Computed values

Q: What does DFT-r2SCAN give for monoclinic Pb3Zr2TiO9 [Cm, no. 8] (remark: signs depend on the cell's orientation)?
A: The r21 is 3.51 pm/V, the r62 is -2.98 pm/V, the r31 is 0.81 pm/V and the r13 is -0.42 pm/V.

Task: estimate the r2SCAN+rVV10 with HSE06 band edges result for N_Se in orthorhombic InAsSe3 [Cmc21, no. 36] (site 4a at 0 0.42 0.32, in the growth that favours it most).
Answer: formation energy E_f of the defect with charge +1 for a Fermi level at the top of the valence band 3.81 eV, formation energy E_f of the defect with charge 0 for a Fermi level at the top of the valence band 3.23 eV and formation energy E_f of the defect with charge -1 for a Fermi level at the top of the valence band 3.24 eV

Task: estimate the r2SCAN+rVV10 shifted to the HSE06 gap result for PbHoInBr6 [P-31c].
Answer: long-wavelength refractive index 2.05, ion-clamped dielectric constant 4.19, refractive index at a wavelength of 589 nm 2.14, optical birefringence (λ → ∞) 0.047, 589 nm birefringence 0.052 and Abbe number (ν_d) 15

Task: estimate the DFT-r2SCAN result for tetragonal ScRh4 [I4/m, no. 87].
Answer: energy width ΔE of the hyperbolic window 0.00 eV and average interband dielectric loss factor ε″ over the 800–2500 nm band 73

Task: estimate the DFT-r2SCAN result for orthorhombic V3CAs [Cmcm, no. 63].
Answer: ε_1 at 633 nm -3.0 and imaginary permittivity ε″ at 633 nm 25

Task: estimate the DFT-r2SCAN result for orthorhombic W2RhIr [Pmmm, no. 47].
Answer: tungsten 5d occupation number per atom 4.9, W 5d-band center vs. E_F (occupied states) -3.19 eV, rhodium 4d occupation number per atom 8.2, Rh 4d-band center vs. E_F (occupied states) -3.36 eV, iridium 5d occupation number per atom 7.8 and Ir 5d-band center vs. E_F (occupied states) -3.77 eV

Q: What does DFT-HSE06 give for Mn2GaV2Se8 [Imm2]?
A: The calculated bandgap energy is 0.00 eV.

Q: What does DFT-r2SCAN give for tetragonal CrPdPt2 [P4/mmm, no. 123]?
A: The palladium electric field gradient (V_zz) is -3.03 ×10²¹ V/m², the EFG asymmetry (Pd) is 0.00, the magnitude of the Pd quadrupole coupling constant is 48.3 MHz and the highest Pd NQR frequency is 14.5 MHz.

Task: estimate the DFT-r2SCAN result for orthorhombic Sr3Mg2Zn9 [Immm, no. 71].
Answer: imaginary part of the dielectric constant due to interband transitions at 3 eV 8.6 and imaginary part of the dielectric constant due to interband transitions at 5 eV 3.5

Task: estimate the DFT-r2SCAN result for rhombohedral Zr3Fe8Sn [R3m, no. 160].
Answer: calculated bandgap energy 0.00 eV

Q: What does HISS give for the (110) surface of HfAlC2 [P4/mmm] (11.3 Å film)?
A: The work function φ is 4.61 eV.

Q: What does DFT-HSE06 give for B on Si's site next to Ga on Si's site in 4H-SiC [P63mc]?
A: The E_b (B_Si× + Ga_Si× → (B_Si-Ga_Si)×, energy cost of separating the pair) is 0.47 eV, the E_b (B_Si× + Ga_Si′ → (B_Si-Ga_Si)′, energy cost of separating the pair) is 0.24 eV and the E_b (B_Si′ + Ga_Si′ → (B_Si-Ga_Si)′′, energy cost of separating the pair) is -0.45 eV.